Q: What does DD-RSH-CAM give for Sn on As's site in MgAs2 (space group I4122)?
A: The ε(3+/+) − E_v is 0.31 eV, the E_c − ε(3+/+) is 1.28 eV, the ε(+/0) − E_v is 0.57 eV, the E_c − ε(+/0) is 1.01 eV, the ε(0/−) − E_v is 0.83 eV and the E_c − ε(0/−) is 0.75 eV.

Q: What does r2SCAN+rVV10 with HSE06 band edges give for a Cu_i center in CuInTe2 (space group I-42d)?
A: The ε(+/0) − E_v is 1.01 eV and the E_c − ε(+/0) is 0.01 eV.